Calculated properties

DFT-r2SCAN run on Y5Ge4 (Cmce) finished: unit cell volume = 877.0 Å³, number of formula units Z = 4
r²SCAN+D4 run on KO8 (I4mm) finished: volume of the conventional unit cell (Z = 2) = 268.0 Å³, volume per atom = 14.89 Å³
SevenNet-l3i5 (machine-learned potential) run on SrAgZnSi2 (I-4m2) finished: volume of the conventional unit cell (10 atoms) = 198.4 Å³
SevenNet-l3i5 (machine-learned potential) run on manganese phosphide (Cmcm) (remark: doubtful: it relaxed to a cell whose proportions differ from the given one's by over 8%) finished: unit-cell volume = 92.74 Å³, number of formula units Z = 4